Calculations on tetragonal Hf5MoCo4 (space group P4/mmm) with PBEsol+DMFT yield a Sommerfeld coefficient of 43.46 mJ/(mol K²).

Calculations on tetragonal La2Ir3NiAs4 (space group P-4m2) with PBEsol+DMFT yield a Sommerfeld coefficient of 18.81 mJ/(mol K²).

With PBEsol+DMFT, we obtain for ScNi2Si3 (space group I4/mmm) (+1% uniaxial strain along [100]) a Sommerfeld coefficient of 6.960 mJ/(mol K²).

With PBEsol+DMFT, we obtain for Fe4Al3Si (space group P4/mmm) a Sommerfeld coefficient of 34.616 mJ/(mol K²).